DFT results

r2SCAN+rVV10 gives Cmcm CaSO4(010) on Ia-3 Lu2O3(100) a work of interfacial separation of 1.15 J/m², a minimum atom–atom distance between film and substrate of 2.18 Å and an interface dipole Δ of -0.151 eV.
PBEsol gives B1 cadmium telluride a reflectance (589 nm) of 44.13 %, a 589 nm refractive index of 4.746 and a 193 nm refractive index of 1.760. In experiments on CdTe (F-43m), the refractive index is 2.6 (approximate).
r²SCAN gives Sn5Ga2La4 (P2/m) a bare intraband plasma frequency ħω_p of 2.94 eV, an unscreened plasma energy (minimum over polarisation directions) of 2.45 eV, an energy of the lowest-lying plasmon of 12.84 eV, a plasmonic quality factor −ε_1/ε_2 at 633 nm of 0.00, a solar absorptance at zero transmittance of 45 % and a visible transmittance T_vis at a film thickness of 10 nm of 24 %.
strained cells' levels (r2SCAN, without spin-orbit coupling) predicts that Ga2In2Tl2Te9 (P-4) (temperature: 600, bands: hse06, carriers: electrons, doping: 19) has an electron deformation potential of 1.1 eV.
HSE06 gives WRb2SCl5 (I4mm) a computed minimum direct band gap of 2.06 eV.
r²SCAN gives dicalcium germanide (Fm-3m) a mass density of 2.75 g/cc, an energy relative to competing phases of -75 meV/atom and a cohesive energy of 3.41 eV/atom.
r²SCAN gives ZnPd12Ni3 (P4/mmm) a magnetization of 0.32 T and a Fermi-level spin polarization of -53 %.
HSE06 gives ordered Sn0.5Ge0.5Te(001) (Pnma) (outermost layer Ge, subsurface Te, from the bulk band edges) a surface electron affinity χ of 4.07 eV.
r2SCAN+rVV10 gives iodyl disulfate (Pna21) a m_e* (DOS) of 3.8 m_0, a conduction-band effective DOS at 300 K of 1.9e+20 per cm³, a ΔE to next CB of 0.00 eV, a hole effective mass of 10 m_0, a hole DOS effective mass of 9.7 m_0 and an effective density of states for holes at T = 300 K of 7.6e+20 per cm³.
r²SCAN gives C14 MoBe2 (P63/mmc) a mass density of 6.09 g/cc, an energy relative to competing phases of -108 meV/atom, a cohesive energy of 4.74 eV/atom and a DOS at the Fermi level of 0.31 per eV per atom. When it is measured, the density is 6.058 g/cm³ (X-ray density).
PBEsol predicts that Al2CuPt (Imm2) has a cell volume per atom of 14.0 Å^3/atom.
r2SCAN+rVV10 predicts that C20H20CoN2O8 (P-1) has a C44 of 22.3 GPa, a C55 of 12.4 GPa, a C66 of 8.4 GPa, a C14 of 2.5 GPa, a C15 of -0.8 GPa and a C16 of 0.8 GPa.
HSE06 gives In3AlN4 (Cm) a ⟨d_NN⟩ (In site, 3-fold coordination) of 2.195 Å.
r²SCAN predicts that Pd3Hf2 (C2/m) has an absorptive part of the interband relative permittivity at 0.5 eV of 51, an absorptive part of the interband relative permittivity at 0.75 eV of 48, an absorptive part of the interband relative permittivity at 1 eV of 30, an absorptive part of the interband relative permittivity at 1.25 eV of 21, an absorptive part of the interband relative permittivity at 1.5 eV of 15 and an absorptive part of the interband relative permittivity at 2 eV of 11.
r²SCAN predicts that GaPdLa (Pnma) has an electron–phonon mass-enhancement parameter λ of 0.59, a proportion of the total e-ph coupling strength λ carried by the three lowest-lying branches of 38 %, a superconducting critical temperature T_c of 1.2 K, an anisotropic superconducting transition temperature of 1.2 K, a T_c^McMillan of 1.4 K and a critical temperature T_c estimated with the Allen–Dynes equation of 1.4 K.
GFN1-xTB (tight binding) gives In5NP3As (Imm2) a lowest ω_opt(Γ) (< 0 if imaginary) of 26.70 cm^-1.
r2SCAN+SOC predicts that PdCrV (P4/nmm) has a magnetocrystalline anisotropy K of -0.20 MJ/m³ and a magneto-crystalline anisotropy energy E_MCA of -0.026 meV per magnetic atom.
r²SCAN predicts that FeCo2Ge (P4/mmm) has a partial DOS of Co 3d states at E_F per eV and Co atom of 0.15, a partial DOS of Fe 3d states at E_F per eV and Fe atom of 0.29, a partial DOS of Ge 4s states at E_F per eV and Ge atom of 0.024 and a partial DOS of Ge 4p states at E_F per eV and Ge atom of 0.21.
r2SCAN+rVV10 gives ZrErSbO5 (P2/c) (remark: 4f moments left out) a net spin moment of 0.00 μB per atom.
PBEsol gives Al2In2NAs3 (Amm2) a computed E_gap of 0.00 eV.
r2SCAN+rVV10 shifted to the HSE06 gap gives PtZnCl6 (C2) a RI at 589 nm (close to the ab-plane normal) of 2.14, a refractive index for 589 nm light polarised at an angle of 8° to the a-axis of 2.21 and a refractive index at 589 nm for light polarized along b of 2.22.
r2SCAN+rVV10 with HSE06 band edges predicts that the La3TaO7(001)/GaP(110) heterojunction has a VBO (film − the substrate) of -2.82 eV and a CBO (film − the substrate) of -0.11 eV.
r2SCAN+rVV10 gives LiHgOCl (Pmma) an a-axis electron effective mass of 0.46 m_0, an electron effective mass along c of 0.55 m_0 and an effective electron mass in the b direction of 0.97 m_0.
r2SCAN+rVV10 shifted to the HSE06 gap gives Ba2ZnNpS5 (Cmc21) a computed absorption onset energy minus bandgap of 0.39 eV, an E_onset (direct absorption, α = 10/μm) of 3.61 eV, an absorption coefficient at 589 nm from direct transitions of 0.00 per μm and a η_max of an ideal 0.5 μm thick solar cell (direct transitions only) of 7.9 %.
GAM predicts that Cs2SiH6 (Fm-3m) (uniaxially strained by -1% along [001]) has a cell volume per atom of 18.2 Å^3/atom.
r2SCAN+rVV10 with HSE06 band edges predicts that a film of hexagonal NbN(10-10) on MgTe2O5(010) (remark: this method failed a lab check: a barrier's change between two metals on one substrate) has a Schottky barrier Φ_n of 2.07 eV and a Schottky barrier Φ_p of 1.20 eV.
r2SCAN+rVV10 predicts that TeSe2 (C2) (calculated at 300 K) has a κ-weighted median phonon group velocity for transport along the most conductive direction of 1.6 km s⁻¹ and a median lifetime of the phonons responsible for heat conduction along the easiest heat-flow direction of 9.8 ps.
r2SCAN+DMFT at 600 K with no U on the anions predicts that Ti2Sr3O6 (Imm2) (double counting: following, bands: r2scan, kelvin: 600, wavelength: 633) has an E_g from paramagnetic DMFT optics of 0.0 eV, a DMFT reflectance at 633 nm of 24 %, a DMFT-calculated linear absorption coefficient for 633 nm light of 7.5 per μm, a DMFT optical spectral weight below 0.5 eV relative to band theory of 85 % and a DMFT solar absorptance of a flat metal surface of 75 %.
r²SCAN predicts that BaRb2H4 (I-42d) has a m_e* of 1.10 m_0.
r2SCAN with HSE06 band edges gives a Br substitutional on Se (Br(Se)) in chalcopyrite CuBSe2 (in the growth environment that most promotes this defect) a defect formation enthalpy with the Fermi energy at midgap of 2.47 eV.
CAM-B3LYP gives cubic cesium hexabromostannate (geometry optimized at the r²SCAN+rVV10 level) a computed minimum direct band gap of 5.03 eV.
PBEsol+DMFT predicts that SrNi2Ge2 (Fmmm) has a max. long-lived d moment (PM state) of 0.065 Bohr magnetons, a highest instantaneous on-site magnetic moment of the d electrons of 0.981 Bohr magnetons and a quasiparticle mass renormalisation of 1.212.